Computed values

Formula, Space group, System, Method, Remark, Result
copper magnesium gallium selenide CuMg2GaSe4, I-42m, -, r2SCAN meta-GGA, -, density 4.31 g/cm³; energy above competing phases 30 meV/atom; cohesive energy 3.53 eV/atom
tin vanadium iodide Sn2VI6, C2/m, -, r2SCAN+U+rVV10, -, formation energy -0.59 eV/atom
beta-MgCl2, P-3m1, 300 K, r2SCAN+rVV10, -, median speed (heat carriers along the worst direction) 1.8 km/s; median lifetime (heat carriers along the worst direction) 17 ps
strontium bismuth oxide Sr4Bi2O9, P21/c, "Bi-on-Sr antisite, position 4e, fractional coordinates 0.16, 0.0, 0.67, with the crystal's decomposition phases as atomic reservoirs", r2SCAN with HSE06 band edges, further charges may be stable, formation energy with Fermi level in mid gap -1.60 eV
ordered BeTe0.75Se0.25, P-4m2, -, HSE06 hybrid DFT, -, calculated band gap 2.60 eV
calcium zinc vanadium oxide CaZn3V4O12, P-1, -, r2SCAN + spin-orbit coupling, -, spin magnetisation 0.23 T
LiCuU2O2Se2, P-4m2, -, r2SCAN meta-GGA, -, field gradient Vzz (Li) 0.00 ×10²¹ V/m²; field gradient Vzz (Cu) -0.54 ×10²¹ V/m²; field gradient's asymmetry (Cu) 0.02; quadrupole coupling size (Cu) 2.88 MHz; highest NQR line (Cu) 1.44 MHz; field gradient Vzz (Se) -7.49 ×10²¹ V/m²
platinum tin sulfide PtSnS4, C2/m, -, r2SCAN+rVV10 shifted to the HSE06 gap, -, calculated onset above band gap 0.43 eV; onset of direct absorption at 10 per μm 2.42 eV; direct absorption at 589 nm 0.00 per μm; efficiency of an ideal solar cell 0.5 μm thick by direct absorption 11.6 %
SrCu4Sb2, R-3m, on the lattice of SrCu4As2, r2SCAN meta-GGA, -, lowest optical phonon at the zone centre (negative if imaginary) 50.00 cm⁻¹
WMo2S4Se2, P-6m2, -, rev-vdW-DF2, -, volume 19.3 Å³/atom
Ag2P2S7, C2/m, -, r2SCAN meta-GGA, -, volume 22.7 Å³/atom
Si–N glass (42.9 at.% Si and 57.1 at.% N), -, "La replacing Si, ⟨…⟩ over sites", HSE06 hybrid DFT, this method missed its lab check in oxides; a learned potential made the glass; only 1 of 6 sites gave a value, vertical level above valence band (charge -1 to 0) 0.12 eV; vertical level below conduction band (charge -1 to 0) 3.79 eV
MnPtAsO6, C2/c, -, r2SCAN+U, -, mean on site force constant (Mn) 199 N/m; mean on site force constant (Pt) 771 N/m; mean on site force constant (As) 468 N/m; mean on site force constant (O) 254 N/m
sodium nickel chromium sulfide Na3NiCr2S6, C2/m, -, r2SCAN meta-GGA, -, energy above hull 28 meV/atom; cohesive energy 3.79 eV/atom; density 3.35 g/cm³
nickel indium antimonide Ni12In3Sb, P4/mmm, -, HSE06 hybrid DFT, -, sizes of the largest moments within atomic spheres (Ni) 0.70 μB
Sc5Pt4Li intermetallic, P4/mmm, "(001) in-plane biaxial strain of -2.4%, no out-of-plane cell relaxation", PET-OMAD-S (machine-learned potential), -, "energy relative to the unstrained cell 15.00 meV/atom; mean in-plane stress, positive in tension -5.911 GPa"
SiTe2, I-43m, (110) face, r2SCAN meta-GGA, may be polar, surface energy 0.27 J/m2
LaPt4Ag intermetallic, F-43m, (111) face, r2SCAN meta-GGA, -, surface energy 1.53 J/m2
Y2SbSe, R-3m, -, r2SCAN+rVV10, -, density 5.92 g/cm³; energy above competing phases 7 meV/atom; cohesive energy 5.28 eV/atom; states at Fermi level 0.37 per eV per atom
AgInW2O8, P2/c, Tm on Ag's site, r2SCAN with HSE06 band edges, further charges may be stable, zero phonon line (hole capture at charge +1) 2.51 eV; relaxation energy (hole capture at charge +1) 0.71 eV; mean phonon energy (hole capture at charge +1) 72 meV; lower bound on the Huang Rhys factor (hole capture at charge +1) 9.8; classical barrier to nonradiative capture (hole capture at charge +1) 1.14 eV; emission peak if radiative (hole capture at charge +1) 1.80 eV
strontium magnesium bismuth fluoride SrMgBiF, P4/nmm, -, HSE06 + spin-orbit coupling, -, undoped Seebeck coefficient with scattering by density of states (600 K) -403 μV/K; undoped Seebeck coefficient with scattering by density of states (900 K) -245 μV/K
V3SeCl7, Cm, -, r2SCAN+U+rVV10, -, volume 22.7 Å³/atom
lanthanum nickel platinum silicide La2NiPtSi2, Pc, -, DFT (PBEsol), -, longitudinal speed of sound in a polycrystal 4.466 km/s; transverse speed of sound in a polycrystal 2.134 km/s; elastic Debye temperature 260.4 K
Ba3As2P, P-62m, p-type transport, HSE06 + spin-orbit coupling, -, Seebeck coefficient at 600 K (doping 1e+18 per cm³) 627 μV/K; Seebeck coefficient at 600 K (doping 1e+19 per cm³) 431 μV/K; Seebeck coefficient at 600 K (doping 1e+20 per cm³) 249 μV/K; Seebeck coefficient at 600 K (doping 1e+21 per cm³) 132 μV/K